Calculated properties

monoclinic InAsTe₃ (010) surface in #14; r2SCAN; surface energy 0.08 J/m²
monoclinic C₁₅H₂₃NO in #5; r2SCAN+rVV10; elastic constant (C11) 20.5 GPa; elastic constant (C12) 5.2 GPa; elastic constant (C13) 4.2 GPa; elastic constant (C22) 18.2 GPa; elastic constant (C23) 7.4 GPa; elastic constant (C33) 19.5 GPa
F-43m GaN(110) on Fdd2 Au2O3(010); r2SCAN+rVV10 with HSE06 band edges; valence offset (film less substrate) -0.295 eV; conduction offset (film less substrate) 0.208 eV
trigonal Mg₂SnCN₄ in #164; r2SCAN; bulk modulus 148 GPa
orthorhombic FeReB₂ in #38; PBEsol+DMFT; largest lasting moment of a d shell in the paramagnet 1.015 μB; largest instantaneous moment of a d shell 1.940 μB; mass enhancement of the quasiparticles 2.181
monoclinic C₁₇H₈Br₂O₃ in #15; r2SCAN+rVV10; field gradient Vzz (Br) 74.4 ×10²¹ V/m²; field gradient's asymmetry (Br) 0.09; quadrupole coupling size (Br) 555 MHz; highest NQR line (Br) 278 MHz
La3Pd2B2N3 in I4/mmm; r2SCAN; interband ε2 (0.5 eV) 25; interband ε2 (0.75 eV) 15; interband ε2 (1 eV) 11; interband ε2 (1.25 eV) 7.8; interband ε2 (1.5 eV) 6.0; interband ε2 (2 eV) 4.1
MoRhSi in Pnma; r2SCAN; bulk modulus 249 GPa
monoclinic Al₂Sr₂Ge₂P in #12; r2SCAN (remark: metallic, and in good metals electrons carry most of the heat); bulk over shear modulus 1.85; longitudinal sound speed 4.64 km/s; transverse sound speed 2.60 km/s; mean sound speed 2.90 km/s; Debye temperature 298 K; minimum lattice thermal conductivity 0.65 W/(m K)
triclinic MoZr₂O₆ in #2; r2SCAN+U; gain of the lowest order found, collinear or not, over the try's own 0.0 meV per magnetic atom; gain of a non-collinear order with the crystal held 0.0 meV per magnetic atom; gain of a non-collinear order over the lowest collinear one 0.0 meV per magnetic atom; gain of a non-coplanar order over the lowest flat or collinear one 0.0 meV per magnetic atom; lead of the lowest order, collinear or not, over parallel spins 0.0 meV per magnetic atom; magnetisation with spins free to turn 0.23 T
triclinic Ti₉Mg₃O₂₀ in #1; r2SCAN+U; theoretical least direct gap 0.36 eV
cubic ordered Ta₀.₅Nb₀.₅W in #216; r2SCAN; mean Bader basin volume (Ta) 15.5 Å³; mean Bader basin volume (Nb) 14.5 Å³; mean Bader basin volume (W) 18.5 Å³